Computed values

Calculations on an isolated Zr solute atom in Fe7Al (space group I4/mmm) with r2SCAN meta-GGA (remark: it replaces Al; with a chemical potential of -0.83 eV for the replaced atom) yield a ΔH_sol (elemental solute reference) of 0.65 eV.
With r2SCAN meta-GGA, we obtain for an isolated Co solute atom in anti-ThCr2Si2-type Gd2BiO2 (remark: it replaces Bi; with a chemical potential of -1.4 eV for the replaced atom) a ΔH_sol (elemental solute reference) of 1.56 eV.
Calculations on dilute fluorine on the nitrogen site in WC-type NbN (space group P-6m2) with r2SCAN meta-GGA (remark: with a chemical potential of -2.17 eV for the replaced atom) yield a ΔH_sol (elemental solute reference) of -0.76 eV.
Calculations on an isolated Si solute atom in ScZrMo4 (space group F-43m) with r2SCAN meta-GGA (remark: it replaces Mo; with a chemical potential of 0.0 eV for the replaced atom) yield a ΔH_sol (elemental solute reference) of -1.22 eV.
Calculations on an isolated Rh solute atom in Ti6Si2B (space group P-62m) with r2SCAN meta-GGA (remark: it replaces Si; with a chemical potential of -2.23 eV for the replaced atom) yield a ΔH_sol (elemental solute reference) of -0.75 eV.
Calculations on an isolated Si solute atom in A15 W with r2SCAN meta-GGA (remark: it replaces W) yield a ΔH_sol (elemental solute reference) of 0.14 eV and a solute misfit volume of -4.6 Å³ per solute atom.
Calculations on an isolated Sb solute atom in Co2Ge (space group Pnma) with r2SCAN meta-GGA (remark: it replaces Ge; with a chemical potential of -0.21 eV for the replaced atom) yield a ΔH_sol (elemental solute reference) of 0.72 eV.
Calculations on dilute boron on the silicon site in YNi2Si (space group Pnma) with r2SCAN meta-GGA (remark: with a chemical potential of -1.57 eV for the replaced atom) yield a ΔH_sol (elemental solute reference) of 0.03 eV.
With r2SCAN meta-GGA, we obtain for an isolated P solute atom in ThAuSi (space group P-6m2) (remark: it replaces Si; with a chemical potential of -1.19 eV for the replaced atom) a ΔH_sol (elemental solute reference) of -1.73 eV.